First-principles data

At the r2SCAN level, hexagonal titanium molybdenum nitride TiMoN$_2$ (space group P6$_3$/mmc) shows a total magnetic moment of 0.00 μB per formula unit.

At the r²SCAN+D3(BJ) level, rhombohedral hafnium zirconium vanadium telluride HfZrVTe$_6$ (space group R3) (remark: another spin order may be lower) shows a magnetic moment per formula unit of 1.69 μB.

According to revTPSS, tetragonal dimanganese antimonide (Mn$_2$Sb) (space group P4/nmm) (remark: not the ground state) has a magnetic moment of 5.32 μB/formula unit.

At the r2SCAN level, AcFeGe2 (space group Cmcm) shows a magnetic moment of 0.00 μB per formula unit.

At the r2SCAN level, trigonal lithium zirconium bromide Li$_2$ZrBr$_6$ (space group P-31c) shows a net magnetic moment of 0.00 μB per formula unit.

According to HSE06, Gd7HfV7SiO32 (space group I222) (remark: the magnetic order is undecided) has a net moment per formula unit of 7.00 μB.

At the r²SCAN+rVV10 level, Na2Sn2S3 (space group C2/m) shows a total spin moment of 0.00 μB/formula unit.

At the HSE06 level, cubic intermetallic CoCu$_3$ (space group Fm-3m) (remark: another spin order may be lower) shows a total magnetization of 1.90 μB per formula unit.